Simulation summary

We ran r2SCAN on interstitial N in Ti20Ga7Sn8 (space group C2/m) and found that its binding energy of a single interstitial N atom is 2.91 eV, its relaxation volume of one N interstitial is -0.3 Å3 and its total magnetic moment of the cell with one extra N atom relative to the pristine cell is -0.47 μB.